According to r²SCAN with HSE06 band edges, a Cu interstitial defect (Cu_i) in calcium fluoride (CaF2) [No. 225] (growth conditions giving the lowest defect formation energy) has a formation energy with Fermi level at valence band top (charge +3) of -5.08 eV, a formation energy with Fermi level at valence band top (charge +2) of -4.87 eV, a formation energy with Fermi level at valence band top (charge +1) of -1.87 eV, a formation energy with Fermi level at valence band top (charge 0) of 5.49 eV and a formation energy with Fermi level at valence band top (charge -1) of 12.99 eV. According to r²SCAN with HSE06 band edges, N on O's site in Ba2GaNbO6 [Fm-3m] (in the growth that favours it most) has a formation energy with Fermi level at valence band top (charge +1) of 1.14 eV, a formation energy with Fermi level at valence band top (charge 0) of 2.60 eV and a formation energy with Fermi level at valence band top (charge -1) of 4.32 eV. At the r²SCAN+rVV10 with HSE06 band edges level, Te-site F (FTe) in barium telluride (BaTe) [No. 194] (growth conditions giving the lowest defect formation energy) shows a formation energy with Fermi level at valence band top (charge +1) of -0.51 eV and a formation energy with Fermi level at valence band top (charge 0) of 1.44 eV. According to r²SCAN+rVV10 with HSE06 band edges, a native Br interstitial (Br_i) in zinc bromide (ZnBr2) [No. 142] (growth conditions giving the lowest defect formation energy) has a formation energy with Fermi level at valence band top (charge +1) of 1.11 eV, a formation energy with Fermi level at valence band top (charge 0) of 2.94 eV and a formation energy with Fermi level at valence band top (charge -1) of 5.07 eV. At the r²SCAN with HSE06 band edges level, O vacancy in LaCuOSe [P4/nmm] (in the growth that favours it most) (remark: further charges may be stable) shows a formation energy with Fermi level at valence band top (charge +2) of 0.40 eV, a formation energy with Fermi level at valence band top (charge +1) of 1.34 eV and a formation energy with Fermi level at valence band top (charge 0) of 3.25 eV. According to r²SCAN+rVV10 with HSE06 band edges, an Al-on-Se antisite (AlSe) in aluminum selenide (Al2Se3) [No. 9] (4a site, fractional coordinates 0.15, 0.25, 0.89, growth limit where the defect forms most readily) (remark: further charges may be stable) has a formation energy with Fermi level at valence band top (charge -3) of 10.65 eV. At the r²SCAN with HSE06 band edges level, a Cu-on-As antisite (CuAs) in KCu4AsS4 [No. 4] (growth conditions giving the lowest defect formation energy) shows a formation energy with Fermi level at valence band top (charge -2) of 3.56 eV, a formation energy with Fermi level at valence band top (charge -3) of 5.84 eV and a formation energy with Fermi level at valence band top (charge -4) of 7.78 eV. According to r²SCAN with HSE06 band edges, an O vacancy defect (VO) in KZn2(BO3)Cl2 [No. 155] (growth conditions giving the lowest defect formation energy) (remark: further charges may be stable) has a formation energy with Fermi level at valence band top (charge +2) of -2.47 eV, a formation energy with Fermi level at valence band top (charge +1) of 0.12 eV and a formation energy with Fermi level at valence band top (charge 0) of 1.97 eV. According to r²SCAN with HSE06 band edges, Ga vacancy in AgMg2GaS4 [I-42m] (in the growth that favours it most) (remark: further charges may be stable) has a formation energy with Fermi level at valence band top (charge +3) of 1.51 eV, a formation energy with Fermi level at valence band top (charge +2) of 1.66 eV, a formation energy with Fermi level at valence band top (charge +1) of 2.19 eV, a formation energy with Fermi level at valence band top (charge 0) of 2.97 eV, a formation energy with Fermi level at valence band top (charge -1) of 4.53 eV and a formation energy with Fermi level at valence band top (charge -2) of 6.62 eV. According to r²SCAN+rVV10 with HSE06 band edges, Ba-site Na (NaBa) in rock-salt barium sulfide (growth conditions giving the lowest defect formation energy) has a formation energy with Fermi level at valence band top (charge +1) of 0.94 eV, a formation energy with Fermi level at valence band top (charge 0) of 1.25 eV and a formation energy with Fermi level at valence band top (charge -1) of 1.81 eV. At the r²SCAN with HSE06 band edges level, an In-on-S antisite (InS) in AuInS [No. 14] (growth conditions giving the lowest defect formation energy) (remark: further charges may be stable) shows a formation energy with Fermi level at valence band top (charge +3) of -0.15 eV, a formation energy with Fermi level at valence band top (charge +2) of 0.54 eV, a formation energy with Fermi level at valence band top (charge +1) of 1.34 eV, a formation energy with Fermi level at valence band top (charge 0) of 2.39 eV, a formation energy with Fermi level at valence band top (charge -1) of 3.51 eV and a formation energy with Fermi level at valence band top (charge -2) of 5.05 eV. At the r²SCAN with HSE06 band edges level, a Bi-on-Y antisite (BiY) in YBiO3 [No. 161] (growth conditions giving the lowest defect formation energy) (remark: further charges may be stable) shows a formation energy with Fermi level at valence band top (charge +2) of -2.41 eV and a formation energy with Fermi level at valence band top (charge +1) of -0.89 eV.